First-principles data

r²SCAN+rVV10 run on Ba2Ca2P2S (I4/mmm) finished: effective mass of conduction electrons within the a–b plane = 0.26 m₀, electron effective mass along c = 1.6 m₀
DFT-r2SCAN run on tetragonal Nb₂Co₂InBi (I4̄2d, no. 122) finished: energy offset between the first and second valence bands = 0.00 eV
r²SCAN+rVV10 run on monoclinic C₁₂H₁₂MnN₁₀O₂S₂ (P2₁/c, no. 14) finished: max. atomic-sphere spin moment ms = 4.20 μB, average spin splitting in the highest 1 eV of occupied states = 0.000 eV, mean spin-splitting energy over the first 1 eV of the unoccupied bands = 0.00 eV, ΔE (lowest non-altermagnetic order minus lowest altermagnetic order) = 0.0 meV per magnetic atom
PBE0 run on hexagonal Cs₃As (P6₃cm, no. 185) finished: E_form = -0.31 eV/atom